DFT results

orthorhombic Fe1 O5 Sr4 in Immm was studied in r2SCAN+U, where its largest atomic moment equals 3.31 μB, its magnetisation equals 0.00 T and its lead of parallel spins over the best other order equals -85 meV per magnetic atom.
CrNiSi in Cmcm was studied in DFT-r2SCAN, where its largest atomic moment equals 3.05 μB, its magnetisation equals 0.00 T, its size of the spin polarisation at Fermi level equals 0.0 % and its lead of parallel spins over the best other order equals -350 meV per magnetic atom.
Within r2SCAN+U, orthorhombic Ni2 O3 in Fddd is found to have a largest atomic moment of 1.63 μB, a magnetisation of 0.00 T and a lead of parallel spins over the best other order of -11 meV per magnetic atom.
Within DFT-r2SCAN, VCr2B2 in Pmma is found to have a largest atomic moment of 1.51 μB, a magnetisation of 0.00 T and a size of the spin polarisation at Fermi level of 0.0 %.
Within DFT-r2SCAN, orthorhombic Cs1 Li1 Np1 S1 Se2 in Cmcm is found to have a largest atomic moment of 3.01 μB, a magnetisation of 0.20 T and a lead of parallel spins over the best other order of -0.1 meV per magnetic atom.
Within DFT-r2SCAN, BaMn2GeAs in I4mm is found to have a largest atomic moment of 3.79 μB, a magnetisation of 0.00 T, a size of the spin polarisation at Fermi level of 0.0 % and a lead of parallel spins over the best other order of -206 meV per magnetic atom.
Within DFT-r2SCAN, rhombohedral Au4 Mg1 Mn1 Zn2 in R$\bar{3}$m is found to have a largest atomic moment of 4.17 μB, a magnetisation of 0.00 T, a size of the spin polarisation at Fermi level of 0.0 % and a lead of parallel spins over the best other order of -11 meV per magnetic atom.
rhombohedral Ce1 Hf1 N2 in R$\bar{3}$m was studied in DFT-HSE06, where its largest atomic moment equals 0.90 μB and its magnetisation equals 0.00 T.
rhombohedral La4 O12 Tc3 in R$\bar{3}$ was studied in DFT-r2SCAN, where its largest atomic moment equals 1.55 μB, its magnetisation equals 0.00 T and its lead of parallel spins over the best other order equals -147 meV per magnetic atom.
Within DFT-r2SCAN, tetragonal N2 Ru1 U2 in I4/mmm is found to have a largest atomic moment of 1.57 μB, a magnetisation of 0.59 T and a size of the spin polarisation at Fermi level of 80 %.
Within DFT-r2SCAN, orthorhombic Mn3 Os1 Ru1 in Imm2 is found to have a largest atomic moment of 3.40 μB, a magnetisation of 0.00 T, a size of the spin polarisation at Fermi level of 0.0 % and a lead of parallel spins over the best other order of -351 meV per magnetic atom.
Within DFT-r2SCAN, tetragonal Fe1 Ge1 Mn8 in P4/n is found to have a largest atomic moment of 3.66 μB, a magnetisation of 0.00 T, a size of the spin polarisation at Fermi level of 0.0 % and a lead of parallel spins over the best other order of -177 meV per magnetic atom.
BeCoF6 in R-3 was studied in r2SCAN+U, where its largest atomic moment equals 0.88 μB, its magnetisation equals 0.00 T and its lead of parallel spins over the best other order equals -1 meV per magnetic atom.
Measurements on Cl3 Cs1 Cu1 (phase not stated) find an ordered moment of 0.58 μB (for Cu, 4.2 K, neutron diffraction). Within r2SCAN+rVV10, monoclinic Cl3 Cs1 Cu1 in P2$_1$/c is found to have a largest atomic moment of 0.58 μB, a magnetisation of 0.00 T and a lead of parallel spins over the best other order of -2 meV per magnetic atom.
CsLiMn2P2 in P4/nmm was studied in r2SCAN+rVV10, where its largest atomic moment equals 3.83 μB, its magnetisation equals 0.00 T and its lead of parallel spins over the best other order equals -493 meV per magnetic atom.
tetragonal Ge1 Mn6 Pt1 in I422 was studied in DFT-r2SCAN, where its largest atomic moment equals 3.75 μB, its magnetisation equals 0.00 T, its size of the spin polarisation at Fermi level equals 0.0 % and its lead of parallel spins over the best other order equals -106 meV per magnetic atom.